SevenNet-0 (machine-learned potential) gives La4Ga2Si3Ge3 (C2) (remark: doubtful: it relaxed to a cell whose proportions differ from the given one's by over 8%) a cell volume V (24 atoms) of 554.2 Å³.
PET-MAD-S 1.6 (machine-learned potential) predicts that Zr5Sb4 (P63/mcm) has a cell volume V of 402.5 Å³ and a number of formula units Z of 2.
HISS gives Ba<sub>3</sub>Mn<sub>2</sub>O<sub>8</sub> (barium manganese oxide) (R-3m) a cell volume V (hexagonal axes) of 599.5 Å³ and a number of formula units Z of 3.
r2SCAN meta-GGA predicts that Nb4GeB2As (P-6m2) has a cell volume V (Z = 1) of 119.3 Å³.
DFT (PBE) gives V3S4 (C2/m) a cell volume V (14 atoms) of 216.4 Å³ and a volume per atom of 15.46 Å³.
r2SCAN+rVV10+SOC gives the Pt-Cu compound Pt<sub>5</sub>Cu<sub>4</sub> (I4/mmm) a cell volume V (18 atoms) of 244.7 Å³ and a volume per atom of 13.60 Å³.
r2SCAN meta-GGA gives Hg24Pb17Se11 (Cm) a cell volume V (104 atoms) of 2971 Å³ and a volume per atom of 28.57 Å³.
r2SCAN meta-GGA predicts that SrCaCo<sub>4</sub>As<sub>4</sub> (strontium calcium cobalt arsenide) (P4/mmm) has a cell volume V of 171.8 Å³ and a number of formula units Z of 1.
r2SCAN+rVV10 gives C12H8MoN2O4Zn (P21/m) a cell volume V of 571.8 Å³ and a number of formula units Z of 2.
r2SCAN meta-GGA gives BaSrGaTaO<sub>6</sub> (F-43m) a cell volume V (Z = 4) of 508.4 Å³.
DFT (PBE) predicts that Mo<sub>5</sub>Si<sub>2</sub>N<sub>8</sub> (R3m) has a cell volume V (hexagonal axes) of 489.1 Å³, a number of atoms in the cell of 45 and a volume per atom of 10.87 Å³.
r2SCAN meta-GGA predicts that FeCo2 (P2/m) has a cell volume V (Z = 2) of 67.44 Å³.
BEEF-vdW gives the Ca-Mg-Lu compound CaMg<sub>6</sub>Lu (P-6m2) a cell volume V (Z = 1) of 204.8 Å³.
r2SCAN meta-GGA gives ThTi<sub>2</sub>N<sub>4</sub> (thorium titanium nitride) (Pmmn) a cell volume V of 365.4 Å³, a number of atoms in the cell of 28 and a volume per atom of 13.05 Å³.
r2SCAN meta-GGA predicts that AgCuAl<sub>2</sub>O<sub>4</sub> (silver copper aluminum oxide) (P-6m2) has a cell volume V of 83.68 Å³ and a number of atoms in the cell of 8.
PET-OMat-S (machine-learned potential) gives MnCoPt2 (Pmmm) a cell volume V (4 atoms) of 56.25 Å³.